DFT results

* BiMgO3 (space group R-3): r2SCAN theoretical smallest direct band-gap energy E_g,dir 1.48 eV, theoretical band gap with SOC 1.14 eV
* Ba2AgB2O6 (space group C2/m): r2SCAN elastic constant C44 30.1 GPa, elastic constant C55 23.8 GPa, elastic constant C66 15.5 GPa, elastic constant C15 5.0 GPa, elastic constant C25 2.1 GPa, elastic constant C35 6.2 GPa
* Cs2KBiF6 (space group Fm-3m), electrons: HSE06 + spin-orbit coupling (remark: The electrons are so heavy that they may hop rather than move in bands, which the calculation assumes) Seebeck coefficient S at T = 300 K and doping concentration 1e+18 cm⁻³ -733 μV K⁻¹, Seebeck coefficient S at T = 300 K and doping concentration 1e+19 cm⁻³ -535 μV K⁻¹, Seebeck coefficient S at T = 300 K and doping concentration 1e+20 cm⁻³ -336 μV K⁻¹, Seebeck coefficient S at T = 300 K and doping concentration 1e+21 cm⁻³ -143 μV K⁻¹
* Sr2CuAu3Sn4 (space group P-4m2): r2SCAN resistivity–mean free path product along the worst axis 22.0 ×10⁻¹⁶ Ω m²
* Co2CuF9 (space group C2): r2SCAN+U and HSE06 frequency ω of the strongest infrared-active mode 553 cm⁻¹, IR intensity of the most intense mode 1673 km/mol, infrared intensity sum 6214 km/mol, highest polar LO phonon frequency 706 cm⁻¹
* VNbCl6 (space group P-31m): r2SCAN+U+rVV10 distance to the convex hull 41 meV atom⁻¹, mass density 3.02 g/cm³
* Ca5Ge3O11 (space group P-1), negative charge carriers (e⁻): HSE06 + spin-orbit coupling Seebeck coefficient S at T = 900 K and doping concentration 1e+18 cm⁻³ -537 μV K⁻¹, Seebeck coefficient S at T = 900 K and doping concentration 1e+19 cm⁻³ -340 μV K⁻¹, Seebeck coefficient S at T = 900 K and doping concentration 1e+20 cm⁻³ -157 μV K⁻¹
* HfSc3C2Sb2 (space group P3m1): HSE06 (remark: doubtful: it includes the strain energy of another functional's geometry) ΔE_f -0.88 eV atom⁻¹